Computed values

Q: What does r²SCAN give for orthorhombic Sr2YZn4Si4 in #71?
A: The electric field gradient (EFG) V_zz at strontium nuclei is 1.43 ×10²¹ V/m², the electric field gradient asymmetry η at the strontium nucleus is 0.64, the magnitude of C_Q(Sr) is 10.5 MHz, the highest-frequency Sr NQR line is 1.70 MHz, the electric field gradient (EFG) V_zz at yttrium nuclei is -2.81 ×10²¹ V/m² and the electric field gradient asymmetry η at the yttrium nucleus is 0.17.

Task: estimate the r2SCAN+rVV10 result for Pm-3m TbHg(111) on R-3m B6O(10-11).
Answer: minimum interfacial distance 2.14 Å and interface dipole Δ -1.91 eV

Task: estimate the r²SCAN result for V6W5Al in Immm (remark: metallic, and in good metals electrons carry most of the heat).
Answer: Pugh's ratio B/G 2.72, compressional wave velocity 5.44 km s⁻¹, transverse acoustic velocity 2.70 km s⁻¹, average elastic wave velocity v_m 3.03 km s⁻¹, Debye temperature T_D 371 K and amorphous limit of the lattice thermal conductivity 1.0 W/m-K

Q: What does r2SCAN+rVV10 give for Pnma BaBr2(001) on Fm-3m ZrO2(111)?
A: The W_sep is 0.51 J/m^2, the minimum interfacial distance is 2.55 Å and the interface dipole Δ is -0.22 eV.

Q: What does GGA-PBEsol give for the (110) surface of cubic CaMgAgGa in #216 (4.9 Å film)?
A: The vacuum work function is 3.14 eV.

Q: What does r2SCAN+rVV10 give for neutral v_Se in monoclinic Sb2AsSe2 in #12 (site 4i at 0.33 0 0.42, Se-rich)?
A: The defect formation energy (no ionic relaxation) is 1.88 eV and the change in total magnetic moment is 0.0 Bohr magnetons.

Task: estimate the r²SCAN result for triclinic Ba3SrSb2O9 in #2.
Answer: average net Bader charge per Ba atom 1.62 e, average net Bader charge per Sr atom 1.61 e, average net Bader charge per Sb atom 2.97 e and average net Bader charge per O atom -1.38 e

Task: estimate the optB88-vdW result for rhombohedral CuRhS2 in #166.
Answer: formation enthalpy -0.54 eV per atom

Q: What does r2SCAN+rVV10 give for orthorhombic SrLa2Te4 in #63?
A: The electric field gradient (EFG) V_zz at strontium nuclei is 4.73 ×10²¹ V/m², the electric field gradient asymmetry η at the strontium nucleus is 0.48, the magnitude of C_Q(Sr) is 34.9 MHz, the highest-frequency Sr NQR line is 5.70 MHz, the electric field gradient (EFG) V_zz at lanthanum nuclei is -3.96 ×10²¹ V/m² and the electric field gradient asymmetry η at the lanthanum nucleus is 0.29.

Task: estimate the r2SCAN with HSE06 band edges result for O_i in triclinic Al17O21N3 in #1 (in the growth that favours it most) (remark: further charges may be stable).
Answer: charge-state -1 formation energy (E_F at the VB maximum) 9.72 eV and charge-state -2 formation energy (E_F at the VB maximum) 12.91 eV

Q: What does r²SCAN give for Fe2CoP in I-4?
A: The magnetic polarization J is 1.58 T and the electron spin polarisation at ε_F is -60 %.

Q: What does r²SCAN give for AgCu2TeS in P21/m?
A: The electric field gradient (EFG) V_zz at silver nuclei is -4.39 ×10²¹ V/m², the electric field gradient asymmetry η at the silver nucleus is 0.04, the electric field gradient (EFG) V_zz at tellurium nuclei is -13.1 ×10²¹ V/m², the electric field gradient asymmetry η at the tellurium nucleus is 0.43, the electric field gradient (EFG) V_zz at sulfur nuclei is 1.73 ×10²¹ V/m² and the electric field gradient asymmetry η at the sulfur nucleus is 0.19.

Q: What does r²SCAN give for an electron trapped by its own lattice distortion in monoclinic TiGe2O6 in #15?
A: The polaron binding energy is 0.65 eV, the trap level below the conduction band edge is 1.58 eV, the lattice distortion energy is 0.93 eV and the hopping activation energy E_a is 0.19 eV.

Task: estimate the PBEsol+D3(BJ) result for tetragonal K2HgTe2 in #139 (remark: without LO-TO splitting).
Answer: highest optical phonon frequency at Γ 215 1/cm

Q: What does HSE give for monoclinic CsUVO6 in #14?
A: The calculated direct gap E_g^dir is 3.91 eV, the calculated band-gap energy (incl. SOC) is 3.65 eV and the calculated minimum vertical band gap in the presence of SOC is 3.65 eV.

Q: What does r²SCAN give for monoclinic HfZr5Rh6 in #12?
A: The volume-normalized absorption cross section of a small nanosphere in water (400–700 nm) is 13 μm²/μm³ and the volume-normalized absorption cross section of a small nanosphere in water (700–1350 nm) is 4.5 μm²/μm³.

Task: estimate the vdW-DF-cx result for rhombohedral WS2.
Answer: energy barrier for interlayer sliding 1.89 meV/Å^2 and energy barrier for interlayer sliding at the more resistant gap if two exist 1.89 meV/Å^2

Task: estimate the r²SCAN result for tetragonal Ta3Mo3N4 in #99.
Answer: imaginary dielectric function ε_2 (interband only) at 3 eV 14 and imaginary dielectric function ε_2 (interband only) at 5 eV 13

Task: estimate the r²SCAN result for rhombohedral La2ZnSnO6 in #148.
Answer: electron effective mass for density of states calculations 0.56 m₀, effective conduction band density of states (300 K) 1.1e+19 per cm³, energy distance from the lowest conduction band to the next 0.66 eV, effective mass of a hole (m*_h) 1.3 m₀, hole density-of-states effective mass 7.3 m₀ and effective density of states in the valence band at 300 K 4.9e+20 per cm³

Task: estimate the r²SCAN result for EuCrH5 in Pnma.
Answer: bare plasma frequency ω_pl 1.03 eV, v_F,rms 2.30 ×10⁵ m/s, resistivity–mean free path product (ρλ) 134 ×10⁻¹⁶ Ω m², ħω_p,min 0.72 eV, largest intraband plasma frequency 1.20 eV and best-axis ρλ 97.2 ×10⁻¹⁶ Ω m²

Task: estimate the r2SCAN and r2SCAN+rVV10 result for monoclinic Se3S2 in #9 (remark: signs depend on the cell's orientation).
Answer: clamped-ion electro-optic coefficient r11 -3.89 pm/V, clamped-ion electro-optic coefficient r62 -0.86 pm/V, clamped-ion electro-optic coefficient r21 -1.32 pm/V, clamped-ion electro-optic coefficient r31 1.30 pm/V, clamped-ion electro-optic coefficient r13 -1.07 pm/V and clamped-ion electro-optic coefficient r53 1.23 pm/V

Q: What does r2SCAN+U give for monoclinic Cd3Mn5Cl16 in #8?
A: The hull distance is 10 meV/atom and the crystallographic density D_x is 3.36 g/cm³.

Q: What does r2SCAN+U give for tetragonal PrCrO4 in #141?
A: The mean local plus induced spin moment per Cr atom is 1 Bohr magnetons.

Task: estimate the r²SCAN result for TiPt4In in Cmcm.
Answer: N_3d(E_F) of Ti in states/(eV·Ti atom) 0.55, N_5d(E_F) of Pt in states/(eV·Pt atom) 0.37, N_5s(E_F) of In in states/(eV·In atom) 0.025 and N_5p(E_F) of In in states/(eV·In atom) 0.28

Q: What does r²SCAN give for the (103) surface of tetragonal Na4MgN in #129?
A: The vacuum work function is 2.70 eV.

Q: What does r²SCAN give for tetragonal AgIn4 in #87?
A: The ρλ product along the least favorable axis is 9.04 ×10⁻¹⁶ Ω m².

Q: What does r2SCAN with HSE06 band edges give for Al on Ge's site in alpha-PbO2-type GeO2 in Pbcn (remark: further charges may be stable)?
A: The zero-phonon transition energy for electron capture by the q = 0 defect is 2.73 eV, the reorganisation energy λ for electron capture by a centre of charge 0 is 1.19 eV, the average phonon energy for electron capture in charge state 0 is 67 meV, the Huang–Rhys factor S (lower bound, electron capture, q = 0) is 17.8, the classical NMP barrier (e⁻ capture, initial charge state 0) is 0.49 eV and the E_em (radiative e⁻ capture, initial charge 0) is 1.54 eV.

Q: What does r²SCAN give for orthorhombic CaF2?
A: The Pugh's ratio B/G is 2.36, the compressional wave velocity is 6.16 km s⁻¹, the transverse acoustic velocity is 3.21 km s⁻¹, the average elastic wave velocity v_m is 3.59 km s⁻¹, the Debye temperature T_D is 463 K and the amorphous limit of the lattice thermal conductivity is 1.3 W/m-K.
When CaF2 (Fm-3m) is measured, the transverse speed of sound is 3.68 km/s (273.1 K, Hill average of single-crystal constants). When CaF2 (fluorite, Fm-3m) is measured, the longitudinal speed of sound is 6.68 km/s. When CaF2 (phase not stated) is measured, the Debye temperature is 474 K (17 to 328 K, calorimetric, mean value fitted over temperature range).

Task: estimate the LDA result for rhombohedral KGeP in #160.
Answer: m_e* 0.30 m₀

Task: estimate the r²SCAN result for Mg4RhPt3 in I4/mmm.
Answer: mean Bader basin volume V_Bader of Mg 5.0 Å^3, mean Bader basin volume V_Bader of Rh 23.0 Å^3 and mean Bader basin volume V_Bader of Pt 26.1 Å^3

Q: What does r2SCAN+rVV10 give for amorphous Al85Y15 oxide (remark: a learned potential made the glass)?
A: The Cahill-Pohl minimum thermal conductivity at 300 K is 1.3 W/m-K, the Cahill minimum lattice thermal conductivity κ_min at high temperature is 1.7 W/m-K, the speed of sound (longitudinal) is 7.39 km s⁻¹ and the S-wave velocity is 3.98 km s⁻¹.

Task: estimate the r²SCAN result for rhombohedral SrUO4 in #166.
Answer: Sr c-axis RMS displacement at 298 K 0.071 Å, root-mean-square displacement of strontium perpendicular to the c axis at 298 K 0.074 Å, U c-axis RMS displacement at 298 K 0.054 Å, root-mean-square displacement of uranium perpendicular to the c axis at 298 K 0.061 Å, O c-axis RMS displacement at 298 K 0.078 Å and root-mean-square displacement of oxygen perpendicular to the c axis at 298 K 0.083 Å